First-principles data

compound  symmetry  functional  remark  total spin moment per formula unit [μB]
orthorhombic AuAlS2  No. 33  DFT-HSE06  -  0.00
orthorhombic LiMgH3  No. 62  DFT-HSE06  -  0.00
orthorhombic WNiB  No. 63  DFT-PBEsol  -  0.00
monoclinic NaCoF4  No. 14  DFT-r2SCAN  -  0.00
tetragonal SrCu2F11  No. 140  DFT-r2SCAN  -  0.00
post-perovskite CaIrO3  -  BLYP  doubtful  0.49
monoclinic Zn(N3)2  No. 5  r2SCANh  -  0.00
trigonal Mn3STe2  No. 156  DFT-PBEsol  another spin order may be lower  14.51
tetragonal NaNd4Se5  No. 87  DFT-r2SCAN  4f moments left out  0.00
monoclinic CrPd2Ag6  No. 12  MS-PBEl  another spin order may be lower  4.07
tetragonal KCuVN2  No. 115  DFT (LDA)  -  0.13
trigonal BaSi2  -  DFT-PBE  -  0.00
hexagonal Mg2HfInB4  No. 187  DFT-r2SCAN  -  0.00
tetragonal HfTiCoIn  No. 99  vdW-DF2  doubtful  0.84
trigonal CsAgPuCl6  No. 163  r2SCAN+rVV10  -  4.00
SrLa2F8  P4/mmm  r2SCANh  -  0.00
triclinic Ir6Pt2B8IBr2  No. 2  DFT-r2SCAN  -  0.00
Ce2Fe15Ga2  R-3m  DFT-PBE  -  29.22
orthorhombic V2MnSi6  No. 21  DFT-r2SCAN  -  0.97
monoclinic BaCaI4  No. 13  r2SCAN+rVV10  -  0.00
cubic Li3RhAl4  No. 229  DFT-r2SCAN  -  0.00
orthorhombic Co6Pd5Ni  No. 71  DFT-r2SCAN  another spin order may be lower  14.60
orthorhombic SrMgHF3  No. 36  DFT-HSE06  -  0.00
monoclinic Li3RuO4  No. 13  DFT-r2SCAN  -  0.00
cubic Pt6CuGa  No. 225  DFT-r2SCAN  -  0.00
delta-K3AlF6  -  r2SCAN+rVV10  -  0.00
monoclinic CrRh2Te4  No. 12  DFT-r2SCAN  other calculations of this phase find no net moment  3.97
tetragonal Ag2TaNiSe4  No. 111  DFT-r2SCAN  the magnetic order is undecided  1.00
BaMg8Cd7O16  P-1  r2SCANh  -  0.00
orthorhombic AmTaN3  No. 62  DFT-r2SCAN  -  5.0
hexagonal NaTi2TaN4  No. 194  DFT-r2SCAN  -  0.00
trigonal Ce2N2H  No. 164  DFT-r2SCAN  -  1.0